According to r²SCAN+U, CuNiPtO$_{4}$ in Imma has a calculated fundamental gap including spin–orbit effects of 0.00 eV.
At the HSE06 level, a random mixed crystal of Zn$_{0.625}$Mg$_{0.375}$TiO$_{3}$ in R-3 shows a calculated fundamental gap including spin–orbit effects of 4.87 eV, a calculated direct band gap of 4.93 eV and a calculated bowing constant of the band gap of 0.49 eV.
According to HSE06, ZnTe in Cmcm has a calculated fundamental gap including spin–orbit effects of 0.00 eV. As measured, ZnTe (zincblende, F-43m) has a band gap of 2.28 eV (300 K).
According to HSEsol, Mg6Cd2InSe9 in P1 has a calculated fundamental gap including spin–orbit effects of 1.16 eV and an energy above the convex hull of competing phases of 69 meV atom⁻¹.